We ran SevenNet-0 (machine-learned potential) on Si$_2$Ge$_3$C (space group Imm2, No. 44) (remark: doubtful: it relaxed to a cell whose proportions differ from the given one's by over 8%) and found that its cell volume V (Z = 2) is 215.8 Å³. When Na2Pd3 (space group Immm) is calculated with MACE-MPA-0 (machine-learned potential), the cell volume V is 213.4 Å³ and the number of atoms in the cell is 10. We ran DFT (r2SCAN) on rock-salt BaTe and found that its cell volume V (Z = 4) is 352.3 Å³ and its volume per atom is 44.04 Å³. When Nd$_3$SbTe$_3$ (space group P2$_1$3, No. 198) is calculated with r²SCAN+rVV10, the cell volume V is 856.5 Å³ and the number of formula units Z is 4. We ran SCAN on YBi$_3$O$_6$ (space group R3, No. 146) and found that its cell volume V (hexagonal axes) is 2035 Å³ and its number of formula units Z is 12. When Pb3MgGeTe5 (space group R3m) is calculated with PET-OMat-S (machine-learned potential), the cell volume V (hexagonal axes) is 957.5 Å³, the number of formula units Z is 3 and the volume per atom is 31.92 Å³. When MgS (space group Cm) is calculated with PET-OMAD-S+D3(BJ) (machine-learned potential), the cell volume V (Z = 6) is 262.5 Å³. We ran DFT (LDA) on In$_4$Ga$_2$Al$_2$Sb$_5$As$_3$ (space group Pm, No. 6) and found that its cell volume V is 457.3 Å³ and its number of formula units Z is 1. We ran r²SCAN+rVV10 on KTi₃Te₆ (space group P-31m, No. 162) and found that its cell volume V is 334.0 Å³ and its number of atoms in the cell is 10. When Na3AlAs2 (space group Ibam) is calculated with DFT (r2SCAN), the cell volume V is 577.9 Å³, the number of formula units Z is 4 and the volume per atom is 24.08 Å³. We ran MACE-MPA-0+D3(BJ) (machine-learned potential) on CaNbSbO6 (space group Cm) and found that its cell volume V is 253.2 Å³ and its number of atoms in the cell is 18. When RuCuZn (space group P4/nmm, No. 129) is calculated with DFT-PBEsol, the cell volume V is 76.32 Å³ and the number of atoms in the cell is 6. When LaYO$_3$ (space group Imma, No. 74) is calculated with hybrid DFT (HSE06), the cell volume V (20 atoms) is 307.2 Å³. When Pb$_3$CdSeTe$_3$ (space group Pmmm, No. 47) is calculated with DFT-PBEsol, the cell volume V (Z = 1) is 242.5 Å³ and the volume per atom is 30.31 Å³. When CaAl$_2$Ge$_2$ (space group P$\bar{3}$m1, No. 164) is calculated with DFT-PBE, the cell volume V is 109.5 Å³, the number of atoms in the cell is 5 and the volume per atom is 21.91 Å³. We ran r²SCAN+U on KCuAlF6 (space group Pnma) and found that its cell volume V (36 atoms) is 455.4 Å³ and its volume per atom is 12.65 Å³.